Calculated properties

When NaCl-type scandium monoantimonide (pressure: 4.5 GPa) is calculated with DFT (LDA), the density of states within about 0.2 eV of the Fermi level is 0.183 states/eV per atom and the mean Fermi velocity is 7.319 10⁵ m/s.
We ran DFT-r2SCAN on Ba2 O7 Si2 Tl2 in R3̄m, No. 166 and found that its net magnetic moment is 0.0 μB/atom.
Measurements on FeCl2 (lawrencite, R-3m) find a formation enthalpy of -341.8 kJ/mol (298 K). When iron dichloride in C2/m, No. 12 is calculated with r²SCAN+U+rVV10, the formation energy is -1.2 eV/atom.
When Cs2 Po1 in Fm3̄m, No. 225 is calculated with r²SCAN+rVV10, the volume is 62 Å³/atom.